formula	space group	method	electron density of states mass [m_e]	effective density of conduction states at 300 K [per cm³]	distance to the next conduction band [eV]	hole mass [m_e]	hole density of states mass [m_e]	effective density of valence states at 300 K [per cm³]
TlDy<sub>2</sub>CuS<sub>4</sub>	Cmcm, No. 63	r2SCAN	1.0	2.6e+19	0.00	0.96	1.1	2.9e+19
Na<sub>3</sub>HF<sub>2</sub>	Immm, No. 71	r2SCAN	0.72	1.5e+19	2.78	3.5	13	1.1e+21